At the r²SCAN level, hexagonal Ti<sub>3</sub>Zr<sub>3</sub>Ge<sub>2</sub>As [P-62m, No. 189] (-1% biaxial strain parallel to (0001)) shows a density of states within about 0.2 eV of the Fermi energy of 0.342 states/eV per atom, a total energy per atom referenced to zero strain of 2.293 meV atom⁻¹ and an average in-plane stress (tensile positive) of -2.187 GPa.